DFT results

GaIn₂As₃ (P3m1) was studied in PET-OMat-S (machine-learned potential), where its unit cell volume (Z = 1) equals 166.5 Å³. GaV₃C (Cmcm) was studied in SevenNet-l3i5 (machine-learned potential), where its unit cell volume equals 242.5 Å³ and its number of formula units Z equals 4. Within PW91, WSiC₂ (P3m1) is found to have a unit cell volume (8 atoms) of 94.95 Å³. CuNiP (P6̄2m) was studied in r²SCAN, where its unit cell volume equals 106.0 Å³ and its number of atoms in the cell equals 9. Bi₂Ba₅OSe (P4/mmm) was studied in PBEsol, where its unit cell volume equals 329.4 Å³ and its number of formula units Z equals 1. RhNiScSi₂ (I4̄m2) was studied in PBEsol, where its unit cell volume (10 atoms) equals 143.4 Å³. Within SevenNet-l3i5 (machine-learned potential), SbAl (I4₁/amd) (remark: doubtful: it relaxed to a cell whose proportions differ from the given one's by over 8%) is found to have a unit cell volume of 180.5 Å³ and a number of atoms in the cell of 8. PbBaGe₂O₆ (P4/mmm) was studied in PBEsol, where its unit cell volume equals 117.2 Å³ and its number of atoms in the cell equals 10. Within SevenNet-l3i5 (machine-learned potential), Li2VSe2 (P-4m2) is found to have a unit cell volume (5 atoms) of 105.3 Å³ and a volume per atom of 21.06 Å³. Within PBE+U, Sr3B2Mn3O12 (P-62m) is found to have a unit cell volume of 239.0 Å³ and a number of formula units Z of 1. Within r²SCAN, TaV5Rh2 (P-4m2) is found to have a unit cell volume (8 atoms) of 112.2 Å³ and a volume per atom of 14.02 Å³. Within MACE-MPA-0 (machine-learned potential), TaHfC₂ (R3̄m) is found to have a unit cell volume (hexagonal axes, Z = 3) of 140.8 Å³. Al2GeTe (I-42d) was studied in HSE06, where its unit cell volume equals 428.5 Å³ and its number of formula units Z equals 4. Within MACE-MPA-0 (machine-learned potential), SnZnLi₂S₄ (I4̄) is found to have a unit cell volume (16 atoms) of 349.2 Å³. VSiC₂ (P3m1) was studied in optB86b-vdW, where its unit cell volume (Z = 3) equals 130.7 Å³. InScN2 (P3m1) was studied in PBE, where its unit cell volume equals 61.81 Å³, its number of formula units Z equals 1 and its volume per atom equals 15.45 Å³. Within PET-OMat-S (machine-learned potential), tetragonal zircon bismuth vanadate is found to have a unit cell volume of 356.5 Å³ and a number of formula units Z of 4. Within PBE, Al₂Cu₅Pt (R3̄m) is found to have a unit cell volume (hexagonal axes, 24 atoms) of 314.2 Å³. Pb₄SeS₃ (R3̄m) was studied in r²SCAN, where its unit cell volume (hexagonal axes) equals 656.4 Å³ and its number of formula units Z equals 3. InPt₂Sc₂ (P4/mbm) was studied in r²SCAN, where its unit cell volume equals 190.3 Å³ and its number of atoms in the cell equals 10. platinum disulfide (P3̄m1) was studied in r²SCAN+rVV10 (remark: doubtful: it relaxed to a cell whose proportions differ from the given one's by over 8%), where its unit cell volume equals 56.11 Å³ and its number of atoms in the cell equals 3. Mg₂SrCs₂S₄ (C2/m) was studied in r²SCAN, where its unit cell volume equals 537.8 Å³ and its number of atoms in the cell equals 18. Within PBEsol, CaF2-type nickel disilicide is found to have a unit cell volume (12 atoms) of 156.5 Å³. Within vdW-DF2, NiLa₃ (Pnma) is found to have a unit cell volume of 537.0 Å³ and a number of formula units Z of 4.